Simulation summary

Within LDA, Rb2KNb3O9 (P3m1) is found to have a cell volume V (Z = 1) of 191.4 Å³.
Within r2SCAN, Sr2RuAlO6 (Fm-3m) (remark: not the ground state) is found to have a volume of the conventional unit cell of 456.6 Å³, a number of atoms in the cell of 40 and a volume per atom of 11.42 Å³.
Within r2SCAN, Sc4Te3S4 (#12) is found to have a unit-cell volume (Z = 2) of 525.7 Å³ and a volume per atom of 23.89 Å³.
KCaSb (P4/nmm) was studied in r2SCAN+rVV10, where its conventional cell volume (Z = 2) equals 230.1 Å³ and its volume per atom equals 38.35 Å³.
Hf3Ge2SiN8 (#6) was studied in r2SCAN, where its cell volume V (14 atoms) equals 196.7 Å³.
Within r2SCAN, KNa2Sc2TiSe6 (#164) is found to have a unit cell volume (Z = 1) of 280.8 Å³.
CsAg2ScP2O8 (#164) was studied in PBEsol, where its unit cell volume equals 189.7 Å³ and its number of formula units Z equals 1.
Within CHGNet 0.3.0 (machine-learned potential), chalcopyrite silver aluminum ditelluride is found to have a cell volume V of 499.2 Å³ and a number of atoms in the cell of 16.
PdAgZnCd (#216) was studied in PBEsol, where its cell volume equals 254.4 Å³ and its number of atoms in the cell equals 16.
Within r2SCAN+rVV10, Ce3O3Br2 (P4/nmm) is found to have a cell volume V of 329.8 Å³, a number of atoms in the cell of 16 and a volume per atom of 20.61 Å³.
Within HSE06, BaPtAuGe2 (I-4m2) is found to have a cell volume V of 223.7 Å³ and a number of formula units Z of 2.
Within HSE06, TiAu4 (#87) is found to have a volume of the unit cell (Z = 2) of 168.9 Å³ and a volume per atom of 16.89 Å³.